DFT results

NiPtAu8 in P4/m / EAM (force field) / Hill-averaged shear modulus G_H 31.76 GPa / Young's modulus (Voigt–Reuss–Hill average) 89.59 GPa / ω_max(Γ) of the simulation cell 144.9 cm-1 / PtAu₄–NiAu₄ mixing energy (I4/m endmembers as reference) -3.942 meV per atom / ν_H 0.411 / longitudinal acoustic velocity (polycrystalline average) 3.344 km/s
MgHg2Zn4O7 in R3m / MACE-MPA-0 (machine-learned potential) / Hill-averaged shear modulus G_H 28.56 GPa / Young's modulus (Voigt–Reuss–Hill average) 78.46 GPa / elastic stiffness coefficient c11 148.9 GPa / elastic stiffness coefficient c12 75.04 GPa / elastic stiffness coefficient c13 72.10 GPa / elastic stiffness coefficient c33 203.6 GPa
RuNi4 in Immm / PET-OMat-S (machine-learned potential) / Hill-averaged shear modulus G_H 95.29 GPa / Young's modulus (Voigt–Reuss–Hill average) 249.0 GPa / ν_H 0.306 / longitudinal acoustic velocity (polycrystalline average) 5.910 km/s / S-wave velocity of the polycrystalline material 3.123 km/s / Debye temperature Θ_D from the average sound velocity 461.6 K
CaRuSi3 in Cmmm / PET-OMat-S (machine-learned potential) / Hill-averaged shear modulus G_H 43.37 GPa / Young's modulus (Voigt–Reuss–Hill average) 112.8 GPa / ν_H 0.300 / longitudinal acoustic velocity (polycrystalline average) 6.109 km/s / S-wave velocity of the polycrystalline material 3.265 km/s / Debye temperature Θ_D from the average sound velocity 411.2 K
Sr3Bi2 in R-3c / PET-MAD-S 1.6 (machine-learned potential) / Hill-averaged shear modulus G_H 13.56 GPa / Young's modulus (Voigt–Reuss–Hill average) 34.83 GPa / energy relative to the R-3 phase 89.27 meV per atom / ν_H 0.284 / longitudinal acoustic velocity (polycrystalline average) 3.016 km/s / S-wave velocity of the polycrystalline material 1.656 km/s
tetragonal Ti₂TaMoNi₂ in P4mm / PET-OMat-S (machine-learned potential) / Hill-averaged shear modulus G_H 40.47 GPa / Young's modulus (Voigt–Reuss–Hill average) 112.2 GPa / elastic stiffness coefficient c11 220.4 GPa / elastic stiffness coefficient c12 136.1 GPa / elastic stiffness coefficient c13 124.6 GPa / elastic stiffness coefficient c33 264.5 GPa
Cu4Fe2SiGeS8 in Pm / PBEsol / Hill-averaged shear modulus G_H 32.13 GPa / Young's modulus (Voigt–Reuss–Hill average) 85.91 GPa / max. atomic spin moment m_s 3.006 μB / ν_H 0.337 / longitudinal acoustic velocity (polycrystalline average) 5.531 km/s / S-wave velocity of the polycrystalline material 2.742 km/s
WMoIr2Ru4 in Amm2 / PET-OMat-S (machine-learned potential) / Hill-averaged shear modulus G_H 164.3 GPa / Young's modulus (Voigt–Reuss–Hill average) 415.6 GPa / ν_H 0.265 / longitudinal acoustic velocity (polycrystalline average) 5.771 km/s / S-wave velocity of the polycrystalline material 3.265 km/s / Debye temperature Θ_D from the average sound velocity 444.5 K
monoclinic BaSbAs in P2₁/m / MACE-MPA-0 (machine-learned potential) / Hill-averaged shear modulus G_H 13.66 GPa / Young's modulus (Voigt–Reuss–Hill average) 36.07 GPa / ν_H 0.320 / longitudinal acoustic velocity (polycrystalline average) 3.050 km/s / S-wave velocity of the polycrystalline material 1.568 km/s / Debye temperature Θ_D from the average sound velocity 162.6 K
monoclinic Fe₅Co₃NiPd in Cm / MACE-MPA-0 (machine-learned potential) / Hill-averaged shear modulus G_H 63.80 GPa / Young's modulus (Voigt–Reuss–Hill average) 171.9 GPa / ω_max(Γ) of the simulation cell 273.3 cm-1 / ν_H 0.347 / longitudinal acoustic velocity (polycrystalline average) 5.676 km/s / S-wave velocity of the polycrystalline material 2.745 km/s
trigonal Y₂Pt₄PbGe in P-3m1, (1,1) superlattice / PET-OMat-S (machine-learned potential) / Hill-averaged shear modulus G_H 30.47 GPa / Young's modulus (Voigt–Reuss–Hill average) 84.09 GPa / ω_max(Γ) of the simulation cell 159.0 cm-1 / ν_H 0.380 / longitudinal acoustic velocity (polycrystalline average) 3.528 km/s / S-wave velocity of the polycrystalline material 1.553 km/s
tetragonal Fe₂CuCo₂NiCdGa in P-4m2, (2,2) superlattice / SevenNet-l3i5 (machine-learned potential) / Hill-averaged shear modulus G_H 41.73 GPa / Young's modulus (Voigt–Reuss–Hill average) 114.2 GPa / elastic stiffness coefficient c11 181.8 GPa / elastic stiffness coefficient c12 107.4 GPa / elastic stiffness coefficient c13 138.9 GPa / elastic stiffness coefficient c33 174.9 GPa
tetragonal Fe₆SiGe in P-4m2, (2,2) superlattice / PBEsol / Hill-averaged shear modulus G_H 90.94 GPa / Young's modulus (Voigt–Reuss–Hill average) 234.0 GPa / ν_H 0.286 / longitudinal acoustic velocity (polycrystalline average) 6.163 km/s / S-wave velocity of the polycrystalline material 3.371 km/s / Debye temperature Θ_D from the average sound velocity 498.7 K
Ti3Nb2Al2C3 in R3m / PET-MAD-S 1.6 (machine-learned potential) / Hill-averaged shear modulus G_H 124.9 GPa / Young's modulus (Voigt–Reuss–Hill average) 298.7 GPa / elastic stiffness coefficient c11 332.5 GPa / elastic stiffness coefficient c12 79.67 GPa / elastic stiffness coefficient c13 94.46 GPa / elastic stiffness coefficient c33 274.9 GPa
monoclinic Fe₆Co₂NiPd₃ in C2/m / PET-OMat-S (machine-learned potential) / Hill-averaged shear modulus G_H 68.62 GPa / Young's modulus (Voigt–Reuss–Hill average) 180.0 GPa / ω_max(Γ) of the simulation cell 284.5 cm-1 / Fe₂NiPd–Fe₂CoPd mixing energy (Cmmm endmembers as reference) 0.907 meV per atom / ν_H 0.311 / longitudinal acoustic velocity (polycrystalline average) 5.248 km/s
Li2BeSi in F-43m / PET-OMAD-S (machine-learned potential) / Hill-averaged shear modulus G_H 51.87 GPa / Young's modulus (Voigt–Reuss–Hill average) 122.8 GPa / elastic stiffness coefficient c11 115.7 GPa / elastic stiffness coefficient c12 39.12 GPa / elastic stiffness coefficient c44 63.59 GPa / ν_H 0.183